When BaBiAs2 (C2/m) is calculated with r²SCAN, the net magnetic moment per f.u. is 0.00 μ_B. When Al2NbWO4Cl8 (C2/m) is calculated with r2SCAN+U+rVV10 (remark: the magnetic order is undecided), the net magnetic moment is 1.00 μB/formula unit. We ran revPBE on Mn1 Se2 Zn1 (P3m1, #156) (remark: other calculations of this phase find no net moment) and found that its net moment is 5.0 μB/formula unit. We ran r²SCAN on In1 La3 O6 (R$\bar{3}$, #148) and found that its magnetic moment is 0.00 μB per formula unit. When In1 Mo1 O4 (P2$_{1}$/c, #14) is calculated with r2SCAN+U, the net moment per formula unit is 1.00 μB. When Gd2MoO6 (I-42m) is calculated with GGA-PBEsol (remark: other calculations of this phase find no net moment), the net magnetic moment is 14.00 μB/formula unit. When Ir2 Rh1 Sn3 (P6$_{3}$/mmc, #194) is calculated with r²SCAN, the total spin moment per formula unit is 0.00 μB. When F6 K1 Mg1 Mo1 (Pmma, #51) is calculated with r²SCAN, the total magnetic moment is 0.00 μB/formula unit. When Ge1 Pt1 Te1 (P2$_{1}$3, #198) is calculated with r2SCAN+rVV10, the total magnetic moment is 0.00 μB/formula unit. We ran r²SCAN on Ba5GeN2 (Pm) and found that its net magnetic moment is 0.00 μB/formula unit. We ran PBE0 on O6 S1 Sc2 (I222, #23) and found that its net moment is 0.00 μB/formula unit. We ran r²SCAN on Sc3CrN (Pm-3m) (remark: not the ground state) and found that its magnetic moment per formula unit is 5.53 μB.